Sr2Ge3O8 in C2/m, interstitial H, in the growth that favours it most by r2SCAN with HSE06 band edges => formation energy with Fermi level at valence band top (charge +1) -1.96 eV, formation energy with Fermi level at valence band top (charge -1) 5.64 eV